Computed values

With r2SCAN meta-GGA, we obtain for Au2 Mg3 Zn3 (#63) an Au 5d PDOS per atom integrated over occupied states of 9.8, a DOS-weighted average of E − EF over occupied Au 5d states of -5.20 eV, a Zn 3d PDOS per atom integrated over occupied states of 10 and a DOS-weighted average of E − EF over occupied Zn 3d states of -7.61 eV.
Calculations on Pt3 Rh7 (#12) with r2SCAN meta-GGA yield a Rh 4d PDOS per atom integrated over occupied states of 8.2, a DOS-weighted average of E − EF over occupied Rh 4d states of -2.99 eV, a Pt 5d PDOS per atom integrated over occupied states of 8.8 and a DOS-weighted average of E − EF over occupied Pt 5d states of -4.03 eV.
Calculations on Ni4 Sb1 Sc1 (#216) with r2SCAN meta-GGA yield a Sb 5p PDOS per atom integrated over occupied states of 3.7 and a DOS-weighted average of E − EF over occupied Sb 5p states of -4.78 eV.
Calculations on WRuPt4 (C2/m) with r2SCAN meta-GGA yield a W 5d PDOS per atom integrated over occupied states of 4.8, a DOS-weighted average of E − EF over occupied W 5d states of -3.69 eV, a Ru 4d PDOS per atom integrated over occupied states of 7.2, a DOS-weighted average of E − EF over occupied Ru 4d states of -3.00 eV, a Pt 5d PDOS per atom integrated over occupied states of 8.9 and a DOS-weighted average of E − EF over occupied Pt 5d states of -4.18 eV.
Calculations on N1 Zr2 (#166) with r2SCAN meta-GGA yield a Zr 4d PDOS per atom integrated over occupied states of 2.8, a DOS-weighted average of E − EF over occupied Zr 4d states of -2.27 eV, a N 2p PDOS per atom integrated over occupied states of 4.0 and a DOS-weighted average of E − EF over occupied N 2p states of -5.20 eV.
With r2SCAN meta-GGA, we obtain for As2 C2 Ta1 V3 (#156) a Ta 5d PDOS per atom integrated over occupied states of 4.0, a V 3d PDOS per atom integrated over occupied states of 3.9, a DOS-weighted average of E − EF over occupied V 3d states of -2.95 eV, a C 2p PDOS per atom integrated over occupied states of 3.3, a DOS-weighted average of E − EF over occupied C 2p states of -4.75 eV and an As 4s PDOS per atom integrated over occupied states of 1.6.
With r2SCAN meta-GGA, we obtain for Ge2 La3 Pd4 Si2 (#71) a Ge 4s PDOS per atom integrated over occupied states of 1.4, a DOS-weighted average of E − EF over occupied Ge 4s states of -8.94 eV, a Ge 4p PDOS per atom integrated over occupied states of 2.9, a DOS-weighted average of E − EF over occupied Ge 4p states of -3.03 eV, a Si 3p PDOS per atom integrated over occupied states of 3.0 and a DOS-weighted average of E − EF over occupied Si 3p states of -2.44 eV.
With r2SCAN meta-GGA, we obtain for Pa2 S5 (#15) a Pa 6d PDOS per atom integrated over occupied states of 2.7, a Pa 5f PDOS per atom integrated over occupied states of 1.6, a protactinium 5f band centre (filled states only, valence band top at zero) of -2.18 eV, a S 3p PDOS per atom integrated over occupied states of 4.3 and a sulfur 3p band centre (filled states only, valence band top at zero) of -2.92 eV.
Calculations on Ba1 Ga4 Zn3 (#123) with r2SCAN meta-GGA yield a Ga 4p PDOS per atom integrated over occupied states of 2.5 and a DOS-weighted average of E − EF over occupied Ga 4p states of -3.06 eV.
With r²SCAN+U, we obtain for Ni1 O8 P2 Pb2 (#14) a Pb 6s PDOS per atom integrated over occupied states of 1.9, a lead 6s band centre (filled states only, valence band top at zero) of -5.08 eV, a Pb 6p PDOS per atom integrated over occupied states of 0.9, a lead 6p band centre (filled states only, valence band top at zero) of -3.56 eV, a Ni 3d PDOS per atom integrated over occupied states of 8.2 and a nickel 3d band centre (filled states only, valence band top at zero) of -2.31 eV.
Calculations on Ba1 Zn5 (#191) with r2SCAN meta-GGA yield a Ba 5p PDOS per atom integrated over occupied states of 6.0, a DOS-weighted average of E − EF over occupied Ba 5p states of -13.46 eV, a Zn 3d PDOS per atom integrated over occupied states of 10 and a DOS-weighted average of E − EF over occupied Zn 3d states of -7.46 eV.
Calculations on Ca5Ag2Si2 (Cmce) with r2SCAN meta-GGA yield an Ag 4d PDOS per atom integrated over occupied states of 9.9, a DOS-weighted average of E − EF over occupied Ag 4d states of -5.05 eV, a Si 3p PDOS per atom integrated over occupied states of 4.0 and a DOS-weighted average of E − EF over occupied Si 3p states of -1.85 eV.
With r2SCAN meta-GGA, we obtain for Sc2NiIrAl4 (Amm2) a Sc 3d PDOS per atom integrated over occupied states of 1.8, a DOS-weighted average of E − EF over occupied Sc 3d states of -2.05 eV, a Ni 3d PDOS per atom integrated over occupied states of 8.9, a DOS-weighted average of E − EF over occupied Ni 3d states of -2.16 eV, an Ir 5d PDOS per atom integrated over occupied states of 8.2 and a DOS-weighted average of E − EF over occupied Ir 5d states of -3.20 eV.
Calculations on Er1 Ga1 Pt1 (#62) with r2SCAN meta-GGA yield a Ga 4p PDOS per atom integrated over occupied states of 2.3 and a DOS-weighted average of E − EF over occupied Ga 4p states of -3.06 eV.
Calculations on Cu1 In3 Sr3 (#12) with r2SCAN meta-GGA yield a Cu 3d PDOS per atom integrated over occupied states of 9.8, a DOS-weighted average of E − EF over occupied Cu 3d states of -2.83 eV, an In 5s PDOS per atom integrated over occupied states of 1.5, a DOS-weighted average of E − EF over occupied In 5s states of -5.17 eV, an In 5p PDOS per atom integrated over occupied states of 2.8 and a DOS-weighted average of E − EF over occupied In 5p states of -1.50 eV.
Calculations on Al1 Cu2 Pt5 (#55) with r2SCAN meta-GGA yield a Pt 5d PDOS per atom integrated over occupied states of 9.1, a DOS-weighted average of E − EF over occupied Pt 5d states of -3.36 eV, a Cu 3d PDOS per atom integrated over occupied states of 9.7, a DOS-weighted average of E − EF over occupied Cu 3d states of -2.50 eV, an Al 3p PDOS per atom integrated over occupied states of 2.2 and a DOS-weighted average of E − EF over occupied Al 3p states of -4.81 eV.